DFT results

According to vdW-DF-C09, Ba3AlO (barium aluminum oxide) in Pm-3m has a volume of the conventional unit cell (Z = 1) of 157.5 Å³.
According to SOGGA, HfTiWCu in Imm2 has a conventional cell volume of 126.5 Å³, a number of formula units Z of 2 and a volume per atom of 15.81 Å³.
At the r2SCAN level, PuRuSb in P-62m shows a unit cell volume (Z = 3) of 190.7 Å³.
At the r2SCAN level, Re3Be2Si4 (rhenium beryllium silicide) in C2 shows a volume of the unit cell of 217.1 Å³ and a number of atoms in the cell of 18.
According to r2SCAN+SOC, SrPd2SiP in I4mm has a volume of the conventional unit cell of 179.6 Å³ and a number of formula units Z of 2.
According to r2SCAN, CaAlNbO5 (calcium aluminum niobium oxide) in Cc has a unit-cell volume (Z = 4) of 402.9 Å³.
According to r2SCAN, AgTaF6 (silver tantalum fluoride) in P42/mcm has a conventional cell volume (Z = 2) of 235.2 Å³ and a volume per atom of 14.70 Å³.
At the PBE level, Sr2HfSnO6 in I4/m shows a volume of the unit cell (20 atoms) of 276.4 Å³.